Compound	Space group	Case	Theory	Remark	Result	lab value
Cd2Zn2S3Se	R3m, No. 160	-	r²SCAN	-	cell volume per atom 23 Å3/atom	-
monoclinic scandia	-	scandium vacancy (V(Sc)), Wyckoff position 4i (0.19, 0, 0.14)	r2SCAN with HSE06 band edges	further charges may be stable	ZPL position for electron capture by a center of charge +1 3.81 eV; Franck-Condon shift dFC for capture of an electron by a center of charge +1 3.11 eV; average phonon energy for electron capture in charge state +1 39 meV; lower limit on the Huang–Rhys factor for electron capture by a center of charge +1 80.3; classical activation energy for non-radiative electron capture by a centre of charge +1 0.04 eV	-
Ba4InP4	P42/nmc	-	r2SCAN+rVV10	-	elastic constant C11 61.4 GPa; elastic constant C12 38.5 GPa; elastic constant C13 31.3 GPa; elastic constant C33 61.7 GPa; elastic constant C44 16.5 GPa; elastic constant C66 24.8 GPa	-
NbAu intermetallic	P4/nmm, No. 129	-	WC	-	density of states within about 0.2 eV of the Fermi energy 0.846 states/eV per atom; mean carrier speed at the Fermi energy 4.852 10⁵ m/s	-
cobalt uranium nitride Co2UN2	Cmcm, No. 63	-	r²SCAN	-	ΔEf -0.8 eV/atom	-
copper germanium telluride	Imm2, No. 44	-2.25% strain applied along the [001] axis	DFT-LDA	-	lowest zone-center optical phonon frequency (negative if imaginary) 47.96 cm-1	-
zirconium titanium nitride Zr2TiN2	C2/m, No. 12	-	r²SCAN	-	cell volume per atom 14 Å3/atom	-
SrLaAsSe	R3m	at 300 K	r2SCAN+rVV10	-	frequency below which phonons contribute 50% of κL 71 cm-1; frequency below which phonons contribute 90% of κL 112 cm-1	-
ZrTaNb2 intermetallic	Fm-3m, No. 225	-	r²SCAN	-	Fermi-level density of states g(EF) in the presence of SOC 1.68 per eV per atom; E_coh (SOC) 6.36 eV/atom	-
ZrNbAl2Ga2	Imm2	-	r²SCAN	-	cell volume per atom 16 Å3/atom	-
orthorhombic zinc silicon nitride	-	p-type carriers	r2SCAN + SOC	-	S (600 K, doping 1e+18 cm⁻³) 783 μV/K; S (600 K, doping 1e+19 cm⁻³) 585 μV/K; S (600 K, doping 1e+20 cm⁻³) 387 μV/K; S (600 K, doping 1e+21 cm⁻³) 196 μV/K	-
CuAs7PS7Br	P21/c, No. 14	-	r2SCAN+rVV10	-	ΔEf -0.2 eV/atom	-
terbium ruthenium silicide TbRu2Si2	I4/mmm, No. 139	(001) slab	RPBE	-	RPBE-calculated hydrogen adsorption energy ΔE_H* -0.13 eV; RPBE-calculated sulfur adsorption energy ΔE_S* -2.05 eV; RPBE adsorption energy of H relative to that of S 1.92 eV	-
VBSe3	R-3, No. 148	-	r2SCAN+rVV10	-	average atomic basin volume of vanadium from Bader analysis 10.2 Å3; average atomic basin volume of boron from Bader analysis 6.3 Å3; average atomic basin volume of selenium from Bader analysis 25.7 Å3	-
BaIr5B3	C2/c	-	r²SCAN	-	ΔEf -0.3 eV/atom	-
BFO	Pm, No. 6	-	r2SCAN+SOC	not the ground state	highest spin magnetic moment among all atomic sites 4.063 μB; maximum absolute local orbital moment 0.015 μB	BiFeO3 (perovskite, R3c): ordered moment 3.7 μB (for Fe, neutron diffraction)
hexagonal BN(0001) on a tetragonal MgF2(110) substrate	-	-	r2SCAN+rVV10 with HSE06 band edges	-	ΔEv (BN relative to MgF2) 4.71 eV; ΔEc (BN relative to MgF2) 0.60 eV	-
WPd6Pt2 intermetallic	C2/m, No. 12	-	r²SCAN	-	maximum ρλ over the transport axes 18.5 ×10⁻¹⁶ Ω m²	-
Zr3NiIr2ZnIn2	Amm2, No. 38	-	r²SCAN	-	average imaginary part of the interband relative permittivity (800–2500 nm) 35	-
AcAgOSe	P4/nmm, No. 129	-	r2SCAN shifted to the HSE06 gap	-	long-wavelength refractive index 2.50; electronic part of the relative permittivity (εel) 6.23; optical constant n at 589 nm 2.73; optical birefringence (λ → ∞) 0.005; birefringence at 589 nm 0.080; direct absorption onset at α = 1 μm⁻¹ 1.99 eV	-
Nb2Te2Se	C2/m, No. 12	-	r²SCAN	-	ΔEf -0.7 eV/atom	-
strontium magnesium nitride Sr6Mg2N	Fm-3m, No. 225	neutral strontium vacancy (V(Sr)), calculated in a cell of 36 atoms	HSEsol	-	density of states within about 0.4 eV of the Fermi energy 0.774 states/eV per atom	-
ZnTaO3F	P-1, No. 2	cobalt-on-zinc substitution (Co(Zn))	HSE	-	(2+/+) double donor level above the valence band 0.01 eV; (2+/+) double donor level below the conduction band 5.96 eV; (+/0) donor level above the valence band 1.78 eV; (+/0) donor level below the conduction band 4.19 eV; (0/-) acceptor level above the valence band 5.36 eV; (0/-) acceptor level below the conduction band 0.62 eV	-
calcium protactinium phosphide Ca2PaP3	C2/m, No. 12	-	r²SCAN	-	electron effective mass along [101] 0.50 m₀; electron effective mass along the b axis 0.73 m₀; me* (2° from [10−1]) 1.6 m₀	-